Zr2TaFe6 (P-3m1) by r²SCAN → net moment per formula unit 11.29 μB
NaMn2CrO6 (C2/c, no. 15) by r2SCAN+U (remark: the magnetic order is undecided) → net moment per formula unit 9.0 μB
Ir3Ge7-type Mo3Sb7 by r²SCAN → net moment per formula unit 0.00 μB
Sc10Mg2Co7B16 (P6/mmm, no. 191) by r²SCAN (remark: the magnetic order is undecided) → net moment per formula unit 9.32 μB
Ag4WS5 (I-4) by r2SCAN+rVV10 → net moment per formula unit 0.00 μB
Ca5Sn3 (I4/mcm, no. 140) by GGA-PBE → net moment per formula unit 0.00 μB
YZnGaO4 (P2_1/c, no. 14) by r²SCAN → net moment per formula unit 0.00 μB
Fe11O16 (P-4m2, no. 115) by r2SCAN+U → net moment per formula unit 24.00 μB